First-principles data

| Compound | Symmetry | Case | Functional | Result |
|---|---|---|---|---|
| rhombohedral Sr₆InCrB₆O₁₈ | R-3, rhombohedral | - | r2SCAN+U | mean on site force constant (Sr) 119 N/m; mean on site force constant (In) 263 N/m; mean on site force constant (Cr) 386 N/m; mean on site force constant (B) 615 N/m; mean on site force constant (O) 306 N/m |
| monoclinic NpCu₂Li₂S₄ | C2/m, monoclinic | - | r²SCAN | net moment 0.00 μB/atom |
| tetragonal ScNdSb | I4/mmm, tetragonal | - | r2SCAN+rVV10 | field gradient Vzz (Sc) -2.41 ×10²¹ V/m²; field gradient's asymmetry (Sc) 0.20; quadrupole coupling size (Sc) 12.8 MHz; highest NQR line (Sc) 2.74 MHz; field gradient Vzz (Sb) 0.39 ×10²¹ V/m²; field gradient's asymmetry (Sb) 0.00 |
| orthorhombic Cu₄Zr₃Si₄ | Immm, orthorhombic | - | r²SCAN | states at the Fermi level 0.30 per eV per atom |
| orthorhombic SnInMgY | Pmmm, orthorhombic | - | r²SCAN | nearest neighbours (Mg–In) 3.20 Å; nearest neighbours (Y–Sn) 3.20 Å |
| Rb2Au2ZrSe4 | C222 | - | r2SCAN+rVV10 | mean electron mass 0.28 m_e |
| orthorhombic Am₂UN₄ | Pbam, orthorhombic | - | r²SCAN | states at the Fermi level per eV per atom of its element (U 6d) 0.072; states at the Fermi level per eV per atom of its element (U 5f) 0.54; states at the Fermi level per eV per atom of its element (Am 6d) 0.15; states at the Fermi level per eV per atom of its element (Am 5f) 2.42; states at the Fermi level per eV per atom of its element (N 2p) 0.21 |
| monoclinic IrSbP | P2₁/c, monoclinic | at 600 K | r²SCAN | lattice thermal conductivity 16 W/(m K); isotopically pure lattice thermal conductivity 16 W/(m K); lattice thermal conductivity in 100 nm grains 8.6 W/(m K); lattice thermal diffusivity 7.3 mm²/s; isochoric heat capacity 2.16 MJ/(m³ K); heat capacity weighted anharmonic linewidth percent of frequency 0.83 |